Calculated properties

* FeMgGe2 (Pbam): r2SCAN cell volume V (Z = 12) 753.6 Å³
* Co2ZrY (Amm2): PBEsol unit cell volume 138.9 Å³, number of formula units Z 2
* WZr3 (Pm-3n): r2SCAN volume of the unit cell (8 atoms) 165.3 Å³
* SiSBr2 (P21/c): r²SCAN+D4 volume of the conventional unit cell (16 atoms) 485.1 Å³